With r2SCAN+rVV10 with HSE06 band edges, we obtain for O_Si in OSiSr₃ in Pnma, #62 (growth conditions giving the lowest defect formation energy) (remark: further charges may be stable) a formation energy at the VBM for charge state +1 of 1.60 eV and a formation energy at the VBM for charge state 0 of 1.99 eV.

With r2SCAN+U, we obtain for FeLaNiO₆Zn in Cm, #8 a saturation magnetisation μ_0M_s of 0.55 T and a Fermi-level spin polarization of 100 %.

Calculations on amorphous Sn₀.₅₇Al₀.₃₅Zn₀.₀₈O₁.₇₅ with r2SCAN+rVV10 (remark: a learned potential made the glass) yield an electronic contribution to the dielectric constant of 3.85 and a static relative permittivity of 12.7.

Calculations on Rb3UI2Br6 in C2/m with r2SCAN+U yield a magnetic moment per atom of 0.08 Bohr magnetons per atom.